First-principles data

compound  symmetry  method  remark  result
MgHg5S3Te3  P3m1, #156  r2SCAN meta-GGA  -  volume of the unit cell 364.3 Å³; number of atoms in the cell 12; volume per atom 30.36 Å³
VTiTaC3  C2, #5  GGA-PBEsol  doubtful: it relaxed to a cell whose proportions differ from the given one's by over 8%  unit-cell volume (12 atoms) 118.9 Å³; volume per atom 9.905 Å³
Hf2Ta4Si3Ge  Amm2  r2SCAN meta-GGA  -  unit cell volume 328.6 Å³; number of formula units Z 2
Cu2AlInSeSTe2  P1  r2SCAN meta-GGA  -  volume of the conventional unit cell 199.7 Å³; number of formula units Z 1; volume per atom 24.96 Å³
MgCdAl3GaO8  R3m  GGA-PBEsol  -  volume of the conventional unit cell (hexagonal axes, 42 atoms) 432.5 Å³; volume per atom 10.30 Å³
Pb2ZrTiO6 (PZT 50/50)  I4mm, #107  PET-OMAD-S (machine-learned potential)  -  unit cell volume 266.4 Å³; number of atoms in the cell 20
CaV2S3  R-3c  r2SCAN meta-GGA  -  unit cell volume (hexagonal axes, Z = 6) 654.1 Å³
K2SnBr4  C2/m, #12  GGA-PBEsol  -  unit cell volume (14 atoms) 480.0 Å³
TiPt8  I4/mmm, #139  r2SCAN meta-GGA  -  conventional cell volume (18 atoms) 272.7 Å³
Pt5Cu4  I4/mmm  r2SCAN meta-GGA  -  unit cell volume (Z = 2) 248.4 Å³
Be2AlO2N  Cmc21, #36  r2SCAN meta-GGA  -  unit cell volume (24 atoms) 191.8 Å³; volume per atom 7.990 Å³
Sc4Li3AgSe8  I-4, #82  HSE06 hybrid DFT  -  conventional cell volume 678.4 Å³; number of formula units Z 2
PbSnS2  R3m, #160  r2SCAN+rVV10  -  volume of the conventional unit cell (hexagonal axes) 303.2 Å³; number of formula units Z 3; volume per atom 25.27 Å³
ordered ScTe0.5Se0.5  P1, #1  r2SCAN meta-GGA  -  volume of the unit cell 369.6 Å³; number of atoms in the cell 16
ScHfRuCo  F-43m, #216  r2SCAN meta-GGA  -  unit cell volume (Z = 4) 254.3 Å³; volume per atom 15.89 Å³
Hf3TiO8  Immm  SevenNet-l3i5 (machine-learned potential)  -  unit cell volume 293.1 Å³; number of formula units Z 2
AlIn5NAs5  Pm, #6  MACE-MPA-0 (machine-learned potential)  -  cell volume (12 atoms) 306.8 Å³; volume per atom 25.56 Å³
MnNi2  I4/mmm, #139  r2SCAN meta-GGA  -  cell volume V (6 atoms) 67.92 Å³
BeWO4  F-43m  GGA-PBEsol  -  conventional cell volume 480.3 Å³; number of atoms in the cell 24
Cs2TlCl5  I4mm, #107  PET-OMat-S (machine-learned potential)  -  unit cell volume (Z = 2) 634.4 Å³; volume per atom 39.65 Å³
CuInSn  R-3m, #166  PET-OMat-S (machine-learned potential)  -  unit cell volume (hexagonal axes, Z = 6) 400.0 Å³
W3MoSe8  P-6m2, #187  r2SCAN+rVV10  -  volume of the conventional unit cell 248.0 Å³; number of formula units Z 1
Y2MoWO8  C2, #5  HSE06 hybrid DFT  -  cell volume 290.3 Å³; number of formula units Z 2
CdHgZn2S4  C2, #5  HSE06 hybrid DFT  -  unit cell volume 362.3 Å³; number of formula units Z 2; volume per atom 22.65 Å³